Computed values

Rh(001) on AlF3(11−20) (rhombohedral trifluoride structure) | r2SCAN+rVV10 | equilibrium interface separation deq: 1.93 Å
Tl(0001) bonded to Sn-terminated SrSnO3(010) | r2SCAN+rVV10 | equilibrium interface separation deq: 2.24 Å